According to DFT-PBEsol, EuGe2-type barium disilicide has a unit cell volume of 73.68 Å³ and a number of formula units Z of 1.